Computed values

- γ-TiAl: GGA-PBE cell volume 32.46 Å³, number of formula units Z 1, volume per atom 16.23 Å³
- Na4AuI2Cl (P2/m): MACE-MPA-0+D3(BJ) (machine-learned potential) volume of the unit cell 225.0 Å³, number of atoms in the cell 8